First-principles data

| compound | space group | functional | remark | mixing enthalpy with respect to C2/m Ti₂Ta₂C₃ and C2/m Ti₂Mo₂C₃ [meV atom⁻¹] |
|---|---|---|---|---|
| triclinic Ti₂TaMoC₃ | P-1, #2 | HISS+SOC | doubtful: it includes the strain energy of another functional's geometry | 11.90 |